DFT results

r²SCAN+U run on Mg4CoFe10O20 [C2/c, no. 15] finished: largest atom-resolved magnetic moment = 3.94 μB, saturation magnetisation μ_0M_s = 0.09 T, energy of the lowest non-ferromagnetic order relative to the ferromagnetic state = -211 meV per magnetic atom
r2SCAN run on W2RhB2 [P4/mbm, no. 127] finished: ε1 at 633 nm = 11, optical dielectric constant (imaginary part, 633 nm) = 23
MACE-MPA-0+D3(BJ) (machine-learned potential) run on Sr6Pb2SO [Fm-3m] finished: E_form = -1.32 eV/atom
r2SCAN run on Hf2FePtSb2 [I-42d, no. 122] finished: Fröhlich α (holes) = 0.504, E_bind of the hole polaron = 16 meV, polaron-renormalized hole effective mass = 1.5 m0, averaged LO-phonon energy ELO = 32 meV
r2SCAN run on Ag5Sc2F12 [C2/m] finished: DOS effective mass md* of the conduction band = 17 m0, effective density of states for electrons at T = 300 K = 1.8e+21 cm⁻³, splitting between the lowest CB and the next like-spin CB = 1.86 eV, mh* = 7.5 m0, valence-band density-of-states effective mass = 12 m0, Nv at 300 K = 9.9e+20 cm⁻³
r2SCAN run on Rb4AgF5 [I4, no. 79] finished: Rb-site Vzz = -3.41 ×10²¹ V/m², asymmetry parameter of the electric field gradient at Rb = 0.91, magnitude of the Rb quadrupole coupling constant = 11.0 MHz, highest NQR transition frequency for Rb = 6.22 MHz, Ag-site Vzz = 4.59 ×10²¹ V/m², asymmetry parameter of the electric field gradient at Ag = 0.00
r²SCAN+rVV10 run on AcSCl [Pnma, no. 62] finished: bulk modulus = 57 GPa
PBEsol run on beta-TeO3, biaxial ε∥ = -1.5%, (11-20) plane finished: lowest Γ-point phonon frequency excluding acoustic modes (imaginary reported as negative) = 198.8 cm^-1, orientationally averaged electronic relative permittivity εr,∞ = 5.233, directionally averaged long-wavelength refractive index = 2.288
r2SCAN run on Sr11Ir4O24 [I41/a] finished: crystal density = 6.40 g/cm3
r2SCAN run on AgRuTaO5 [Pc] finished: E_form = -1.80 eV/atom
r2SCAN run on K2MgCuH5 [Cmc21, no. 36] finished: DOS effective mass md* of the conduction band = 2.5 m0, effective density of states for electrons at T = 300 K = 1e+20 cm⁻³, CB1–CB2 separation = 0.00 eV, mh* = 1.5 m0, valence-band density-of-states effective mass = 2.9 m0, Nv at 300 K = 1.2e+20 cm⁻³
LDA run on Au2CdSiSe2STe [Cm, no. 8] (remark: doubtful: it relaxed to a cell whose proportions differ from the given one's by over 8%) finished: E_form = -0.14 eV/atom
r2SCAN run on Sr4Nb2O9 [P63/m, no. 176] finished: E_form = -3.18 eV/atom
PBEsol run on MgRhCu2 [I-4m2, no. 119], fixed MgAgCu2 cell finished: ab-plane ρ × λ = 10.31 10⁻¹⁶ Ω m², ρ0 × λ (∥ c) = 9.999 10⁻¹⁶ Ω m²
r2SCAN run on In4WO5 [P21/c, no. 14] finished: crystal density = 7.35 g/cm3, decomposition energy (negative if stable) = 46 meV/atom, atomisation energy per atom = 4.69 eV/atom, N(EF) = 0.15 per eV per atom
r²SCAN+rVV10 run on a-SiCNH (atomic ratio Si:C:N:H = 16:51:13:20, 2.572 g/cc) (remark: a learned potential made the glass; the alloy has partly unmixed) finished: harmonic lattice specific heat CV at 500 K = 1.21 kJ/(kg K), harmonic lattice specific heat CV at 600 K = 1.35 kJ/(kg K)